First-principles data

## SrPt3Ge in I4mm, #107
r²SCAN results
unit cell volume: 193.0 Å³
number of formula units Z: 2